Compound, Space group, Functional, Remark, Result
monoclinic Bi3AsSe3, P2_1/m, HSE06 + SOC, -, "undoped electrical conductivity over relaxation time along the best-conducting direction at room temperature 1.1 ×10¹⁸ per Ω m s; undoped electrical conductivity over relaxation time along the best-conducting direction at 600 K 5.6 ×10¹⁸ per Ω m s; undoped electrical conductivity over relaxation time along the best-conducting direction at 900 K 12 ×10¹⁸ per Ω m s; relaxation-time-normalized conductivity at room temperature (undoped, second-highest principal value) 0.35 ×10¹⁸ per Ω m s; relaxation-time-normalized conductivity at 600 K (undoped, second-highest principal value) 2.1 ×10¹⁸ per Ω m s; relaxation-time-normalized conductivity at 900 K (undoped, second-highest principal value) 5.8 ×10¹⁸ per Ω m s"
orthorhombic Au2SnS3, Cmc2_1, HSE06 + SOC, -, intrinsic conductivity per unit relaxation time (σ/τ) at T = 900 K 4.5e-05 ×10¹⁸ per Ω m s
monoclinic NiGeS3, C2/m, r2SCAN + SOC, "The undoped crystal's own electrons and holes change the coefficient by 10 μV/K or more up to 10¹⁹ per cm³ at 900 K, and the second set's often at heavier doping and lower temperature too. Those values, of which some even have their sign reversed, hang on the gap, and on giving electrons and holes the same relaxation time. r2SCAN usually makes a gap too narrow", intrinsic conductivity per unit relaxation time (σ/τ) at T = 600 K 0.00081 ×10¹⁸ per Ω m s; intrinsic conductivity per unit relaxation time (σ/τ) at T = 900 K 0.034 ×10¹⁸ per Ω m s
SmAuSn, P63mc, hybrid DFT (HSE06), -, intrinsic conductivity per unit relaxation time (σ/τ) at room temperature 47 ×10¹⁸ per Ω m s; intrinsic conductivity per unit relaxation time (σ/τ) at T = 600 K 50 ×10¹⁸ per Ω m s; intrinsic conductivity per unit relaxation time (σ/τ) at T = 900 K 54 ×10¹⁸ per Ω m s
monoclinic In2Te2Se, Cc, r2SCAN + SOC, -, intrinsic conductivity per unit relaxation time (σ/τ) at T = 600 K 3.5e-05 ×10¹⁸ per Ω m s; intrinsic conductivity per unit relaxation time (σ/τ) at T = 900 K 0.0032 ×10¹⁸ per Ω m s
cubic Cd3ZnTe4, P-43m, r2SCAN + SOC, -, intrinsic conductivity per unit relaxation time (σ/τ) at T = 600 K 0.00011 ×10¹⁸ per Ω m s; intrinsic conductivity per unit relaxation time (σ/τ) at T = 900 K 0.0063 ×10¹⁸ per Ω m s
BaCaZnSb2, Cmc21, r2SCAN + SOC, "The undoped crystal's own electrons and holes change the coefficient by 10 μV/K or more up to 10¹⁸ per cm³ at 300 K, up to 10¹⁹ at 600 K and up to 10¹⁹ at 900 K, and the second set's often at heavier doping and lower temperature too. Those values, of which some even have their sign reversed, hang on the gap, and on giving electrons and holes the same relaxation time. r2SCAN usually makes a gap too narrow. HSE06 gives these bands a gap of 0.36 eV", intrinsic conductivity per unit relaxation time (σ/τ) at room temperature 0.019 ×10¹⁸ per Ω m s; intrinsic conductivity per unit relaxation time (σ/τ) at T = 600 K 0.40 ×10¹⁸ per Ω m s; intrinsic conductivity per unit relaxation time (σ/τ) at T = 900 K 1.4 ×10¹⁸ per Ω m s
tetragonal Ta4Co5As5, I-4, r2SCAN + SOC, "The undoped crystal's own electrons and holes change the coefficient by 10 μV/K or more up to 10¹⁹ per cm³ at 900 K, and the second set's often at heavier doping and lower temperature too. Those values, of which some even have their sign reversed, hang on the gap, and on giving electrons and holes the same relaxation time. r2SCAN usually makes a gap too narrow. HSE06 gives these bands a gap of 1.81 eV; The holes are so heavy that they may hop rather than move in bands, which the calculation assumes", undoped conductivity σ along lattice vector a divided by scattering time τ at 900 K 0.0072 ×10¹⁸ per Ω m s; c-axis electrical conductivity per relaxation time σ/τ of the undoped material at 900 K 0.011 ×10¹⁸ per Ω m s
monoclinic Ba2Mg2As3, C2/m, r2SCAN + SOC, "The undoped crystal's own electrons and holes change the coefficient by 10 μV/K or more up to 10¹⁸ per cm³ at 600 K and up to 10¹⁹ at 900 K, and the second set's often at heavier doping and lower temperature too. Those values hang on the gap, and on giving electrons and holes the same relaxation time. r2SCAN usually makes a gap too narrow", intrinsic conductivity per unit relaxation time (σ/τ) at room temperature 3.6e-05 ×10¹⁸ per Ω m s; intrinsic conductivity per unit relaxation time (σ/τ) at T = 600 K 0.026 ×10¹⁸ per Ω m s; intrinsic conductivity per unit relaxation time (σ/τ) at T = 900 K 0.26 ×10¹⁸ per Ω m s
monoclinic Zr2TiSe6, C2/m, r2SCAN + SOC, "The undoped crystal's own electrons and holes change the coefficient by 10 μV/K or more up to 10¹⁹ per cm³ at 300 K, up to 10²⁰ at 600 K and up to 10²⁰ at 900 K, and the second set's often at heavier doping and lower temperature too. Those values hang on the gap, and on giving electrons and holes the same relaxation time. r2SCAN usually makes a gap too narrow. HSE06 gives these bands a gap of 0.47 eV", intrinsic conductivity per unit relaxation time (σ/τ) at room temperature 0.34 ×10¹⁸ per Ω m s; intrinsic conductivity per unit relaxation time (σ/τ) at T = 600 K 2.9 ×10¹⁸ per Ω m s; intrinsic conductivity per unit relaxation time (σ/τ) at T = 900 K 7.6 ×10¹⁸ per Ω m s
orthorhombic K2NaGaAs2, Ibam, HSE06 + SOC, -, intrinsic conductivity per unit relaxation time (σ/τ) at T = 900 K 0.00026 ×10¹⁸ per Ω m s
Ba2Sr2Bi2S, I4/mmm, r2SCAN + SOC, "The undoped crystal's own electrons and holes change the coefficient by 10 μV/K or more up to 10¹⁸ per cm³ at 600 K and up to 10¹⁹ at 900 K, and the second set's often at heavier doping and lower temperature too. Those values hang on the gap, and on giving electrons and holes the same relaxation time. r2SCAN usually makes a gap too narrow", undoped conductivity σ along lattice vector a divided by scattering time τ at room temperature 0.00015 ×10¹⁸ per Ω m s; undoped conductivity σ along lattice vector a divided by scattering time τ at 600 K 0.046 ×10¹⁸ per Ω m s; undoped conductivity σ along lattice vector a divided by scattering time τ at 900 K 0.38 ×10¹⁸ per Ω m s; c-axis electrical conductivity per relaxation time σ/τ of the undoped material at room temperature 7.6e-05 ×10¹⁸ per Ω m s; c-axis electrical conductivity per relaxation time σ/τ of the undoped material at 600 K 0.017 ×10¹⁸ per Ω m s; c-axis electrical conductivity per relaxation time σ/τ of the undoped material at 900 K 0.12 ×10¹⁸ per Ω m s
Cu2ZnSiSe3S, Cm, r2SCAN + SOC, "The undoped crystal's own electrons and holes change the coefficient by 10 μV/K or more up to 10¹⁸ per cm³ at 900 K, and the second set's often at heavier doping and lower temperature too. Those values hang on the gap, and on giving electrons and holes the same relaxation time. r2SCAN usually makes a gap too narrow. HSE06 gives these bands a gap of 1.75 eV", intrinsic conductivity per unit relaxation time (σ/τ) at T = 600 K 0.00030 ×10¹⁸ per Ω m s; intrinsic conductivity per unit relaxation time (σ/τ) at T = 900 K 0.015 ×10¹⁸ per Ω m s
Cu2ZnSnTeSe3, Cm, r2SCAN + SOC, "The undoped crystal's own electrons and holes change the coefficient by 10 μV/K or more up to 10¹⁹ per cm³ at 300 K, up to 10²⁰ at 600 K and up to 10²⁰ at 900 K, and the second set's often at heavier doping and lower temperature too. Those values, of which some even have their sign reversed, hang on the overlap, and on giving electrons and holes the same relaxation time. r2SCAN can close a real gap. HSE06 gives these bands a gap of 0.48 eV", "undoped electrical conductivity over relaxation time along the best-conducting direction at room temperature 1.5 ×10¹⁸ per Ω m s; undoped electrical conductivity over relaxation time along the best-conducting direction at 600 K 4.1 ×10¹⁸ per Ω m s; undoped electrical conductivity over relaxation time along the best-conducting direction at 900 K 7.9 ×10¹⁸ per Ω m s; relaxation-time-normalized conductivity at room temperature (undoped, second-highest principal value) 0.88 ×10¹⁸ per Ω m s; relaxation-time-normalized conductivity at 600 K (undoped, second-highest principal value) 2.7 ×10¹⁸ per Ω m s; relaxation-time-normalized conductivity at 900 K (undoped, second-highest principal value) 5.4 ×10¹⁸ per Ω m s"
Mg3Hf2TiN6, C2/m, r2SCAN + SOC, "The undoped crystal's own electrons and holes change the coefficient by 10 μV/K or more up to 10¹⁸ per cm³ at 900 K, and the second set's often at heavier doping and lower temperature too. Those values hang on the gap, and on giving electrons and holes the same relaxation time. r2SCAN usually makes a gap too narrow. HSE06 gives these bands a gap of 1.73 eV", intrinsic conductivity per unit relaxation time (σ/τ) at T = 600 K 0.00022 ×10¹⁸ per Ω m s; intrinsic conductivity per unit relaxation time (σ/τ) at T = 900 K 0.015 ×10¹⁸ per Ω m s
TaON, I41md, r2SCAN + SOC, -, intrinsic conductivity per unit relaxation time (σ/τ) at T = 900 K 3.5e-05 ×10¹⁸ per Ω m s
monoclinic InSb3S6, P2_1/m, HSE06 + SOC, -, "undoped electrical conductivity over relaxation time along the best-conducting direction at 900 K 0.00074 ×10¹⁸ per Ω m s; relaxation-time-normalized conductivity at 900 K (undoped, second-highest principal value) 8.1e-05 ×10¹⁸ per Ω m s; intrinsic conductivity per relaxation time σ/τ at 900 K along the least conductive axis 4.2e-05 ×10¹⁸ per Ω m s"
orthorhombic BaYCuTe3, Cmcm, r2SCAN + SOC, "The undoped crystal's own electrons and holes change the coefficient by 10 μV/K or more up to 10¹⁸ per cm³ at 600 K and up to 10¹⁹ at 900 K, and the second set's often at heavier doping and lower temperature too. Those values hang on the gap, and on giving electrons and holes the same relaxation time. r2SCAN usually makes a gap too narrow. HSE06 gives these bands a gap of 0.90 eV", undoped conductivity σ along lattice vector a divided by scattering time τ at room temperature 2e-05 ×10¹⁸ per Ω m s; undoped conductivity σ along lattice vector a divided by scattering time τ at 600 K 0.016 ×10¹⁸ per Ω m s; undoped conductivity σ along lattice vector a divided by scattering time τ at 900 K 0.20 ×10¹⁸ per Ω m s; intrinsic b-axis conductivity normalised by the relaxation time τ at room temperature 7.2e-06 ×10¹⁸ per Ω m s; intrinsic b-axis conductivity normalised by the relaxation time τ at 600 K 0.0066 ×10¹⁸ per Ω m s; intrinsic b-axis conductivity normalised by the relaxation time τ at 900 K 0.086 ×10¹⁸ per Ω m s
monoclinic RhSnTe, P2_1/c, r2SCAN + SOC, "The undoped crystal's own electrons and holes change the coefficient by 10 μV/K or more up to 10¹⁸ per cm³ at 300 K, up to 10¹⁹ at 600 K and up to 10²⁰ at 900 K, and the second set's often at heavier doping and lower temperature too. Those values hang on the gap, and on giving electrons and holes the same relaxation time. r2SCAN usually makes a gap too narrow. HSE06 gives these bands a gap of 0.49 eV", intrinsic conductivity per unit relaxation time (σ/τ) at room temperature 0.018 ×10¹⁸ per Ω m s; intrinsic conductivity per unit relaxation time (σ/τ) at T = 600 K 0.57 ×10¹⁸ per Ω m s; intrinsic conductivity per unit relaxation time (σ/τ) at T = 900 K 2.7 ×10¹⁸ per Ω m s
Sr4Sn4O11, P1, HSE06 + SOC, -, "undoped electrical conductivity over relaxation time along the best-conducting direction at 900 K 8.2e-05 ×10¹⁸ per Ω m s; relaxation-time-normalized conductivity at 900 K (undoped, second-highest principal value) 6.2e-05 ×10¹⁸ per Ω m s; intrinsic conductivity per relaxation time σ/τ at 900 K along the least conductive axis 6.2e-06 ×10¹⁸ per Ω m s"
monoclinic NbOI2, C2, r2SCAN + SOC, "The undoped crystal's own electrons and holes change the coefficient by 10 μV/K or more up to 10¹⁹ per cm³ at 900 K, and the second set's often at heavier doping and lower temperature too. Those values, of which some even have their sign reversed, hang on the gap, and on giving electrons and holes the same relaxation time. r2SCAN usually makes a gap too narrow. HSE06 gives these bands a gap of 1.61 eV", "undoped electrical conductivity over relaxation time along the best-conducting direction at 600 K 0.0011 ×10¹⁸ per Ω m s; undoped electrical conductivity over relaxation time along the best-conducting direction at 900 K 0.055 ×10¹⁸ per Ω m s; relaxation-time-normalized conductivity at 600 K (undoped, second-highest principal value) 0.00093 ×10¹⁸ per Ω m s; relaxation-time-normalized conductivity at 900 K (undoped, second-highest principal value) 0.038 ×10¹⁸ per Ω m s; intrinsic conductivity per relaxation time σ/τ at 600 K along the least conductive axis 0.00014 ×10¹⁸ per Ω m s; intrinsic conductivity per relaxation time σ/τ at 900 K along the least conductive axis 0.0055 ×10¹⁸ per Ω m s"
tetragonal Cu2WSe4, P-42m, r2SCAN + SOC, "The undoped crystal's own electrons and holes change the coefficient by 10 μV/K or more up to 10¹⁸ per cm³ at 900 K, and the second set's often at heavier doping and lower temperature too. Those values hang on the gap, and on giving electrons and holes the same relaxation time. r2SCAN usually makes a gap too narrow. HSE06 gives these bands a gap of 1.59 eV", intrinsic conductivity per unit relaxation time (σ/τ) at T = 600 K 0.00034 ×10¹⁸ per Ω m s; intrinsic conductivity per unit relaxation time (σ/τ) at T = 900 K 0.019 ×10¹⁸ per Ω m s
tetragonal NaCuTe, P4/nmm, HSE06 + SOC, -, intrinsic conductivity per unit relaxation time (σ/τ) at T = 900 K 0.00039 ×10¹⁸ per Ω m s
tetragonal AgCd2InS4, I-42m, r2SCAN + SOC, "The undoped crystal's own electrons and holes change the coefficient by 10 μV/K or more up to 10¹⁸ per cm³ at 900 K, and the second set's often at heavier doping and lower temperature too. Those values hang on the gap, and on giving electrons and holes the same relaxation time. r2SCAN usually makes a gap too narrow. HSE06 gives these bands a gap of 1.77 eV", undoped conductivity σ along lattice vector a divided by scattering time τ at 600 K 8e-05 ×10¹⁸ per Ω m s; undoped conductivity σ along lattice vector a divided by scattering time τ at 900 K 0.0064 ×10¹⁸ per Ω m s; c-axis electrical conductivity per relaxation time σ/τ of the undoped material at 600 K 8.4e-05 ×10¹⁸ per Ω m s; c-axis electrical conductivity per relaxation time σ/τ of the undoped material at 900 K 0.0066 ×10¹⁸ per Ω m s